DFT results

We ran DFT (PBEsol) on ordered Ge0.625Si0.375 (Cm) (+2% biaxial strain in the (010) plane) and found that its softest optical mode frequency at q = 0 (negative if unstable) is 69.25 cm-1. When GaSeS (Pmna) is calculated with PET-MAD-S 1.6 (machine-learned potential), the softest optical mode frequency at q = 0 (negative if unstable) is 50.53 cm-1.